| Formula | Case | Method | Average transverse strain [%] |
|---|---|---|---|
| rhombohedral LaNiO$_{3}$ | +1.2% strain applied along the [1$\bar{1}$00] axis | r2SCAN meta-GGA | -0.469 |